First-principles data

When Na3ScIn2S6 in C2/m is calculated with PBEsol, the unit cell volume (24 atoms) is 490.9 Å³ and the volume per atom is 20.45 Å³.

When Na5LiTe6 in P-62m, #189 is calculated with PBEsol, the volume of the conventional unit cell (12 atoms) is 363.4 Å³.